First-principles data

crystal & symmetry & system & functional & remark & result \\
\hline
SrAl2O4 & P6_3 & Sr-site Pm, Wyckoff 2b, x = 1/3, y = 2/3, z = 0.48, at the chemical potential limit most favourable to the defect & r2SCAN with HSE06 band edges & further charges may be stable & formation energy at the VBM for charge state +1 -3.82 eV; formation energy at the VBM for charge state 0 1.45 eV; formation energy at the VBM for charge state -1 8.16 eV \\
Rb3Tl2I5 & C2/m & H interstitial defect, Δμ at the growth limit of lowest defect ΔHf & r2SCAN+rVV10 with HSE06 band edges & - & formation energy at the VBM for charge state +1 0.68 eV; formation energy at the VBM for charge state 0 2.32 eV; formation energy at the VBM for charge state -1 4.11 eV \\
ordered Bi2Se1.5S1.5 & Pmc2_1 & Se on the S site, 2b (0.5 0.45 0.27), allowed μi giving the lowest defect E_form & r2SCAN+rVV10 with HSE06 band edges & further charges may be stable & formation energy at the VBM for charge state +2 -0.76 eV; formation energy at the VBM for charge state 0 -0.02 eV \\
CdSb-type ZnSb & - & H interstitial defect, Δμ at the growth limit of lowest defect ΔHf & r2SCAN with HSE06 band edges & - & formation energy at the VBM for charge state +1 1.55 eV; formation energy at the VBM for charge state -1 1.89 eV \\
ordered In0.25Ga1.75O3 & P-1 & O-site Cl, 2i site at (0.06, 0.27, 0.04), under the growth conditions most favorable for the defect & r2SCAN with HSE06 band edges & further charges may be stable & formation energy at the VBM for charge state +1 -1.58 eV; formation energy at the VBM for charge state 0 2.32 eV \\
SbOF3 & P-1 & F self-interstitial, assuming phase equilibrium with the bulk decomposition products & r2SCAN+rVV10 with HSE06 band edges & - & formation energy at the VBM for charge state 0 2.50 eV; formation energy at the VBM for charge state -1 4.52 eV \\
Ag25Bi3O18 & P-3 & vacant Bi site, 1b site (0, 0, 0.5), in equilibrium with the compound's decomposition products & r2SCAN with HSE06 band edges & further charges may be stable & formation energy at the VBM for charge state +1 2.17 eV; formation energy at the VBM for charge state -1 3.90 eV; formation energy at the VBM for charge state -3 6.15 eV \\
C40 CrSi2 & P6_222 & Si-site Ga, Δμ at the growth limit of lowest defect ΔHf & r2SCAN with HSE06 band edges & further charges may be stable & formation energy at the VBM for charge state -1 0.81 eV \\
BaIn2O4 & P2_1/c & H interstitial defect, Δμ at the growth limit of lowest defect ΔHf & r2SCAN with HSE06 band edges & - & formation energy at the VBM for charge state +1 -1.70 eV; formation energy at the VBM for charge state 0 1.00 eV; formation energy at the VBM for charge state -1 4.41 eV \\
Sc3GaO6 & R-3 & Ga on the Sc site, Δμ at the growth limit of lowest defect ΔHf & r2SCAN with HSE06 band edges & further charges may be stable & formation energy at the VBM for charge state +2 -0.93 eV; formation energy at the VBM for charge state +1 -0.42 eV; formation energy at the VBM for charge state 0 0.47 eV \\
ZnGa3ON3 & P1 & O on the N site, 1a site (0.15, 0.33, 0.44), in equilibrium with the host's decomposition products & r2SCAN with HSE06 band edges & - & formation energy at the VBM for charge state +1 -1.84 eV; formation energy at the VBM for charge state 0 0.74 eV \\
cubic Lu2O3 & - & vacant O site, Δμ at the growth limit of lowest defect ΔHf & r2SCAN with HSE06 band edges & - & formation energy at the VBM for charge state +2 -6.11 eV; formation energy at the VBM for charge state +1 -3.31 eV; formation energy at the VBM for charge state 0 0.55 eV; formation energy at the VBM for charge state -1 5.84 eV; formation energy at the VBM for charge state -2 11.56 eV \\